{"formula": "Ag5 F8 Rb1", "sg": "C2/m", "xc": "HSE06", "maximum absolute site-projected moment within Ag spheres [μ_B]": 0.37, "maximum absolute site-projected moment within F spheres [μ_B]": 0.10}